Within r²SCAN, MgInSn₂ [Cmcm] is found to have an In quadrupolar coupling constant CQ (absolute value) of 53.0 MHz, a frequency of the uppermost In NQR line of 8.46 MHz, an electric field gradient (EFG) Vzz at tin nuclei of 8.70 ×10²¹ V/m² and an electric field gradient asymmetry η at the tin nucleus of 0.48. CuZn₆Ga [P4/mmm] was studied in r²SCAN, where its Ga quadrupolar coupling constant CQ (absolute value) equals 7.96 MHz and its frequency of the uppermost Ga NQR line equals 3.98 MHz. Ba2Bi2CuZnF14 [C2/c] was studied in r²SCAN+U, where its Bi quadrupolar coupling constant CQ (absolute value) equals 177 MHz, its frequency of the uppermost Bi NQR line equals 28.6 MHz, its electric field gradient (EFG) Vzz at copper nuclei equals -22.3 ×10²¹ V/m², its electric field gradient asymmetry η at the copper nucleus equals 0.15, its Cu quadrupolar coupling constant CQ (absolute value) equals 119 MHz and its frequency of the uppermost Cu NQR line equals 59.6 MHz. Mg₂Pd₆B [P4/mmm] was studied in r²SCAN, where its B quadrupolar coupling constant CQ (absolute value) equals 0.312 MHz and its frequency of the uppermost B NQR line equals 0.156 MHz.